First-principles data

When VFe₃Si₂ (P-3m1) is calculated with r2SCAN, the conventional cell volume (Z = 2) is 129.0 Å³.

We ran r2SCAN on NbO₂F (Cmcm) and found that its volume of the conventional unit cell (32 atoms) is 556.8 Å³.

When In₂GaAlSbAs₃ (Cm) is calculated with MACE-MPA-0 (machine-learned potential), the unit cell volume is 449.1 Å³ and the number of formula units Z is 2.

We ran LDA on MgZnS2 (Pna21) and found that its volume of the unit cell is 324.4 Å³, its number of formula units Z is 4 and its volume per atom is 20.28 Å³.